1T-SnSe2 (space group P-3m1) was studied in PBE+D3(BJ), where its unit cell volume (Z = 1) equals 76.77 Å³ and its volume per atom equals 25.59 Å³.

TaIrCo2 (space group P4/mmm, no. 123) was studied in SevenNet-l3i5 (machine-learned potential), where its unit cell volume equals 53.02 Å³ and its number of formula units Z equals 1.